Calculated properties

| Formula | Space group | Method | Formation enthalpy [eV/atom] |
|---|---|---|---|
| Ag₂SnTe₂S | Cmc2₁, orthorhombic | DFT-r2SCAN | -0.19 |